[DFT-r2SCAN] AgZn2AlS4(103) surface [I-4]: surface energy = 0.61 J/m²
[DFT-r2SCAN] SrLaMgTaO6 [Pc]: rms displacement at 298 K (O, a) = 0.083 Å, rms displacement at 298 K (O, b) = 0.087 Å, rms displacement at 298 K (O, c) = 0.084 Å
[DFT-r2SCAN] Zr2Zn3In3 [Pmmm]: electrons per atom (filled shells, In 5p) = 2.5, band centre from the Fermi level (filled shells, In 5p) = -3.39 eV
[r²SCAN+U+rVV10] K2Co2Cl7 [P21]: energy above hull = 119 meV/atom, density = 2.51 g/cm³
[DFT-HSE06] monocalcium gallate [Pna21], nitrogen-on-oxygen substitution (NO), site at 0.09 0.13 0.52, multiplicity 4, Wyckoff letter a: transition level above valence band (+3/+2) = 1.01 eV, transition level below conduction band (+3/+2) = 3.86 eV, transition level above valence band (0/-1) = 2.81 eV, transition level below conduction band (0/-1) = 2.06 eV
[r²SCAN with HSE06 band edges] AgCd2GaS4 [I-42m], antisite cadmium on the silver sublattice (CdAg), in the growth environment that most promotes this defect: formation energy with Fermi level at valence band top (charge +1) = -1.17 eV, formation energy with Fermi level at valence band top (charge 0) = 0.90 eV
[HSE06 with spin–orbit coupling] NaBeAs [P63/mmc]: undoped conductivity over relaxation time (900 K) = 0.00012 ×10¹⁸ per Ω m s
[DFT-r2SCAN] Pt4SeS3 [P-4m2], at 600 K: median free path (heat carriers) = 68 nm, median speed (heat carriers) = 2.3 km/s, median lifetime (heat carriers) = 28 ps
[r²SCAN+rVV10] ZrVS4 [C2/m]: magnetisation = 0.096 T, spin polarisation at Fermi level = 99 %
[DFT-PBEsol] Mn4NiGa5 [P4/mmm]: reflectance at 589 nm = 50.75 %, refractive index at 589 nm = 2.935, extinction coefficient at 589 nm = 2.890, refractive index at 193 nm = 1.701, extinction coefficient at 193 nm = 2.978
[DFT-r2SCAN] ordered Zr0.25Ti0.75Ru [Pmmm] (remark: metallic, and in good metals electrons carry most of the heat): electronic thermal conductivity by Wiedemann Franz at 300 K = 120 W/(m K), bulk over shear modulus = 2.02, longitudinal sound speed = 6.41 km/s, transverse sound speed = 3.50 km/s, mean sound speed = 3.91 km/s, Debye temperature = 470 K, minimum lattice thermal conductivity = 1.2 W/(m K)
[r²SCAN+rVV10] LiMgMnIn14As16 [Fmm2]: net magnetic moment = 0.12 μB per atom